Computed values

| compound | space group | functional | result |
|---|---|---|---|
| In₂SnTe | I4̄2d | DFT (PBEsol) | lowest zone-center optical phonon frequency (negative if imaginary) 31.77 cm^-1; linear CTE α_avg (300 K) 5.695 ppm/K; Grüneisen γ(300 K) 0.542; Cp (300 K) 97.44 J/(mol K); entropy S at T = 298.15 K 189.12 J/(mol K) |
| Ta3W5 | Im-3m | PET-OMAD-S (machine-learned potential) | lowest zone-center optical phonon frequency (negative if imaginary) 131.8 cm^-1; linear CTE α_avg (300 K) 5.690 ppm/K; Grüneisen γ(300 K) 1.756; Cp (300 K) 192.88 J/(mol K); entropy S at T = 298.15 K 281.04 J/(mol K) |
| Be2Cd2SeTe3 | Fmm2 | DFT (PBEsol) | lowest zone-center optical phonon frequency (negative if imaginary) 60.58 cm^-1; average high-frequency dielectric constant 8.108; linear CTE α_avg (300 K) 7.247 ppm/K; Grüneisen γ(300 K) 0.792; Cp (300 K) 182.88 J/(mol K); entropy S at T = 298.15 K 289.12 J/(mol K) |
| W₂IrRu | Cmmm | DFT (PBEsol) | lowest zone-center optical phonon frequency (negative if imaginary) 81.18 cm^-1; linear CTE α_avg (300 K) 6.234 ppm/K; Grüneisen γ(300 K) 2.368; Cp (300 K) 98.84 J/(mol K); entropy S at T = 298.15 K 141.92 J/(mol K) |
| Ti₃Te | Pm3̄n | r2SCAN meta-GGA | lowest zone-center optical phonon frequency (negative if imaginary) 102.4 cm^-1; linear CTE α_avg (300 K) 10.59 ppm/K; Grüneisen γ(300 K) 1.707; Cp (300 K) 99.20 J/(mol K); entropy S at T = 298.15 K 130.80 J/(mol K) |
| Hf₂Sn | I4/mmm | r2SCAN meta-GGA | lowest zone-center optical phonon frequency (negative if imaginary) 146.3 cm^-1; linear CTE α_avg (300 K) 8.433 ppm/K; CTE perpendicular to c at 300 K 5.491 ppm/K; CTE ∥ c at 300 K 14.32 ppm/K; Grüneisen γ(300 K) 1.626; Cp (300 K) 74.43 J/(mol K) |
| W₂CoB₂ | Immm | PET-OMAD-S (machine-learned potential) | lowest zone-center optical phonon frequency (negative if imaginary) 171.7 cm^-1; linear CTE α_avg (300 K) 5.687 ppm/K; Grüneisen γ(300 K) 1.699; Cp (300 K) 98.70 J/(mol K); entropy S at T = 298.15 K 101.55 J/(mol K) |
| SrS₂ | I4/mcm | PET-OMAD-S (machine-learned potential) | lowest zone-center optical phonon frequency (negative if imaginary) 42.17 cm^-1; linear CTE α_avg (300 K) 11.72 ppm/K; CTE perpendicular to c at 300 K 9.747 ppm/K; CTE ∥ c at 300 K 15.68 ppm/K; Grüneisen γ(300 K) 1.083; Cp (300 K) 69.84 J/(mol K) |
| Mg₂SnTe₃ | Immm | DFT (PBEsol) | lowest zone-center optical phonon frequency (negative if imaginary) 53.55 cm^-1; linear CTE α_avg (300 K) 21.89 ppm/K; Grüneisen γ(300 K) 2.201; Cp (300 K) 151.98 J/(mol K); entropy S at T = 298.15 K 269.16 J/(mol K) |
| ZrRu₂Si | Fm3̄m | DFT (PBEsol) | lowest zone-center optical phonon frequency (negative if imaginary) 219.2 cm^-1; linear CTE α_avg (300 K) 6.948 ppm/K; Grüneisen γ(300 K) 1.932; Cp (300 K) 92.08 J/(mol K); entropy S at T = 298.15 K 106.92 J/(mol K) |
| Al₃NPAs | Imm2 | PET-OMAD-S (machine-learned potential) | lowest zone-center optical phonon frequency (negative if imaginary) 99.88 cm^-1; linear CTE α_avg (300 K) 6.966 ppm/K; Grüneisen γ(300 K) 1.053; Cp (300 K) 122.52 J/(mol K); entropy S at T = 298.15 K 127.50 J/(mol K) |
| LaCN₂F | Cmcm | r2SCAN meta-GGA | lowest zone-center optical phonon frequency (negative if imaginary) 95.99 cm^-1; linear CTE α_avg (300 K) 12.54 ppm/K; Grüneisen γ(300 K) 1.738; Cp (300 K) 92.80 J/(mol K); entropy S at T = 298.15 K 104.45 J/(mol K) |